Computed values

Task: estimate the r2SCANh result for TiZr3O8 in I-42m.
Answer: calculated band-gap energy 4.80 eV

Q: What does r2SCAN give for the (10-11) Ca3SeS2 surface in P-3m1 (top layer half a layer of Se, then Ca, from the bulk band edges)?
A: The surface electron affinity χ is 2.81 eV.

Task: estimate the HSE06 result for Ge(PO4)(OH) in P21/c.
Answer: calculated direct band gap 5.64 eV and calculated E_gap with SO coupling 5.64 eV

Task: estimate the r2SCAN+rVV10 result for Sr(0001) (P63/mmc) on Bi2Te3(0001) (R-3m).
Answer: minimum interfacial distance 3.33 Å

Q: What does r2SCAN give for YSn3S6 in P21/m?
A: The stiffness matrix element C44 is 17.1 GPa, the stiffness matrix element C55 is 3.8 GPa, the stiffness matrix element C66 is 31.8 GPa, the stiffness matrix element C15 is 1.2 GPa, the stiffness matrix element C25 is 2.4 GPa and the stiffness matrix element C35 is 6.2 GPa.

Task: estimate the r2SCAN result for FePd4In in C2/m.
Answer: saturation magnetization 0.48 T and electron spin polarisation at εF -38 %

Q: What does r2SCAN + SOC give for valence-band holes in K2LiAlH6 in R-3m?
A: The maximum S²σ/τ at room temperature is 14 ×10¹⁰ W/(m K² s), the maximum S²σ/τ at 600 K is 37 ×10¹⁰ W/(m K² s) and the maximum S²σ/τ at 900 K is 54 ×10¹⁰ W/(m K² s).

Q: What does r2SCAN shifted to the HSE06 gap give for TlAg2AlF6 in R-3?
A: The ordinary-ray index of refraction at a wavelength of 589 nm is 1.73 and the nc(589 nm) is 1.82.